Calculated properties

HfNbO₄ in No. 113 | MS-B86bl | density of states within about 0.4 eV of the Fermi level: 0.561 states/eV per atom
CuWS<sub>4</sub> in P2/c, monoclinic | HSE06 | density of states within about 0.4 eV of the Fermi level: 0.378 states/eV per atom
Zr2MnCu in Immm | LDA | density of states within about 0.4 eV of the Fermi level: 0.925 states/eV per atom
NiAs-type titanium monosulfide, Zr dopant on a Ti site, 1 in 18 | HSE06 | density of states within about 0.4 eV of the Fermi level: 0.373 states/eV per atom
CrRhNi<sub>2</sub> in I-4m2, tetragonal | PBEsol | density of states within about 0.4 eV of the Fermi level: 1.239 states/eV per atom | largest spin moment on one atom: 1.334 μB
W2VSnS8 in Imm2 | BEEF-vdW | density of states within about 0.4 eV of the Fermi level: 0.244 states/eV per atom | spin polarisation near the Fermi level: 32.10 % | largest spin moment on one atom: 1.131 μB
LaHgHfP<sub>3</sub> in P2<sub>1</sub>/m, monoclinic | r2SCAN+D3(BJ) | density of states within about 0.4 eV of the Fermi level: 0.190 states/eV per atom
Ga<sub>3</sub>AlNAs<sub>3</sub> in Pmm2, orthorhombic | PBEsol | density of states within about 0.4 eV of the Fermi level: 0.047 states/eV per atom
IrCu2Al9 in P4/mmm, Sn substituting for Al (site 4 of 4), 1 in 36 | PBEsol | density of states within about 0.4 eV of the Fermi level: 0.344 states/eV per atom
NbTi<sub>5</sub>C<sub>6</sub> in P-3m1, trigonal, +3% uniaxial strain along [0001] | AM05 | density of states within about 0.4 eV of the Fermi level: 0.236 states/eV per atom
FeS in P4/nmm | LDA | density of states within about 0.4 eV of the Fermi level: 0.656 states/eV per atom
Ag<sub>3</sub>Rh<sub>3</sub>Cu<sub>6</sub>Al<sub>4</sub> in Cm, monoclinic | HSE06 | density of states within about 0.4 eV of the Fermi level: 0.232 states/eV per atom
Sc5PdNi4 in P4/mmm, neutral Pd-on-Sc antisite (site 1 of 3), 40-atom cell | EV93 | density of states within about 0.4 eV of the Fermi level: 0.688 states/eV per atom
LaNiSb2 in P4/nmm, Al substituting for Ni, 12.5% Al | HSE06 | density of states within about 0.4 eV of the Fermi level: 0.373 states/eV per atom
ordered Cd<sub>0.25</sub>Hg<sub>0.75</sub>O in Pm-3m, cubic | PBEsol | density of states within about 0.4 eV of the Fermi level: 0.276 states/eV per atom | highest zone-centre vibration of the computed cell: 325.6 cm⁻¹
NbMoPt<sub>2</sub>Al<sub>4</sub> in Pmm2, orthorhombic, neutral Nb-on-Mo antisite, 32-atom cell | HSE06 (remark: doubtful: a reported test of magnetic order or of stability may not show what is said of it) | density of states within about 0.4 eV of the Fermi level: 0.400 states/eV per atom